Computed values

Formula; Space group; Case; Method; Result
Rb₄NpF₁₀; I4/m; -; r2SCAN+U; volume 20.1 Å³ per atom
Nd4Cu5O11; C2/m; -; r2SCAN meta-GGA; "shear modulus 61 GPa; Young's modulus 161 GPa"
Ba₂H₃Br; P3̄m1; -; r2SCAN meta-GGA; "mean on site force constant (Ba) 79 N/m; mean on site force constant (H) 34 N/m; mean on site force constant (Br) 34 N/m"
Ti3FeNi12; P4/mmm; -; r2SCAN meta-GGA; formation energy -0.36 eV per atom
Ti₂Ir₂BiSb; P4̄m2; cell parameters taken from Hf₂Ir₂BiSb; optB88-vdW; lowest optical phonon at the zone centre (negative if imaginary) 48.14 cm⁻¹
ScMo5; Cmmm; -; r2SCAN meta-GGA; "permittivity at 633 nm (ε1) -2.9; permittivity at 633 nm (ε2) 34"
Au2Sn3; C2/m; -; r2SCAN meta-GGA; states at the Fermi level 0.37 per eV per atom
YSeF(101̄0); P6₃/mmc; 3.5 Å thick; HISS+SOC; surface electron affinity 3.16 eV